Task: estimate the r2SCAN+D4 result for Bi2OSe2 (P4/nmm).
Answer: unit cell volume (10 atoms) 239.6 Å³ and volume per atom 23.96 Å³

Q: What does DFT-PBEsol give for NaLuRhSb (P4_222)?
A: The unit cell volume (Z = 4) is 326.2 Å³.

Task: estimate the TM result for Mg3MoP4 (Pmn2_1).
Answer: unit cell volume (Z = 2) 372.2 Å³

Task: estimate the r2SCAN+rVV10 result for AgCu2Cl6 (P-1).
Answer: unit cell volume (Z = 1) 197.9 Å³

Q: What does r2SCANh give for LuO(OH) (Pnma)?
A: The unit cell volume is 162.4 Å³ and the number of atoms in the cell is 16.

Q: What does PET-OMAD-S (machine-learned potential) give for Ga4Al3InAs6Sb2 (Cm)?
A: The unit cell volume is 797.1 Å³ and the number of formula units Z is 2.

Task: estimate the DFT-PBE result for Tb8CoGa3 (P6_3mc).
Answer: unit cell volume (Z = 2) 611.0 Å³ and volume per atom 25.46 Å³

Q: What does AM05+U give for CaNiO3 (Pm-3m)?
A: The unit cell volume is 50.74 Å³ and the number of formula units Z is 1.